Simulation summary

compound  space group  case  theory  result
Cu2Pd6Mg  P42/mnm, no. 136  -  r2SCAN  lightness in the CIE L*a*b* color space 83; CIELAB a* (+ red, − green) 1; b* coordinate in CIELAB colour space 5; C* value in CIELAB color space 5
C9H5N3  P21/c, no. 14  substitutional sulfur impurity at the nitrogen site, 4e (0.38, 0.67, 0.72), μi from equilibrium with the host's decomposition phases  r²SCAN+rVV10 with HSE06 band edges  formation energy with the Fermi level at midgap 1.20 eV